Fm-3m SrF2(110) on monolayer WSe2; r2SCAN+rVV10 (remark: an idealized interface; this method failed its lab check); inverse interface capacitance with relaxed ions: 7.0 m²/F; added equivalent oxide thickness with relaxed ions: 2.4 Å